We ran r²SCAN on VB2PO8 [P-4] and found that its formation energy is -2.47 eV/atom. When LiAuC2 [P-6m2] is calculated with r²SCAN, the shear modulus is 26 GPa and the Young's modulus is 67 GPa. When Hf4ZrS3 [P-6m2] is calculated with r²SCAN, the calculated band gap is 0.00 eV. When heazlewoodite-type Ni3Se2 is calculated with r2SCAN+rVV10, the net magnetic moment is 0.00 μB/atom. We ran GFN1-xTB (tight binding) on In6P4SbAs [Cm] and found that its shear modulus (Hill average) is 18.91 GPa and its Young's modulus (Hill average) is 51.46 GPa. When GaAs with 25% AlAs, doped with 10^16.1 cm⁻³ Cd, grown at 875 °C with anion share 0.5 is calculated with VASP (PBEsol with hybrid band edges) (remark: in holes, at the solubility limit), the log10 of the doping limit per cm³ is 18.45. We ran PBE on Ta2TiGe2Si4 [C222] and found that its volume is 15.1 Å³/atom. When Na2BeH4 [Fddd] is calculated with the Bethe-Salpeter equation for an X-ray absorption spectrum (on r2SCAN's bands), the cross-section at the first peak of the Be K edge by the Bethe-Salpeter equation is 9.200 Mb. When Rb2AgTaS4 [Fddd] is calculated with r²SCAN, the electronic permittivity by r2SCAN is 3.86. We ran PBE+D3(BJ) on a 2D form of ReSSe [P-3m1] (2 layers) and found that its cleavage energy is 0.76 J/m2. We ran r²SCAN on LuInGa2O6 [Pna21] and found that its density is 7.33 g/cm³, its energy above competing phases is 43 meV/atom and its cohesive energy is 5.40 eV/atom. Experiment gives SiC (F-43m) a smallest direct gap of 6.0 eV (cubic, 300 K). When 3C-SiC [F-43m] is calculated with LDA, the calculated smallest direct gap is 4.533 eV. When PtSnTe [P21/c] is calculated with r2SCAN+rVV10, the density is 10.19 g/cm³, the cohesive energy is 4.59 eV/atom and the states at Fermi level is 0.086 per eV per atom. We ran MACE-MPA-0 (machine-learned potential) on neutral antisite Al on the Li sublattice (next to 4 Al and 4 Li) in Li2AgAl [F-43m] (32-atom cell, from the pure elements) and found that its formation energy is 0.17 eV. When SrAl2Se4 [Cccm] is calculated with r²SCAN (remark: without LO-TO splitting), the highest zone-center phonon frequency is 436 cm-1. When LiZrOsSn [F-43m] is calculated with PBEsol with the coupling to phonons, the Sommerfeld coefficient γ is 17.72 mJ/(mol K²).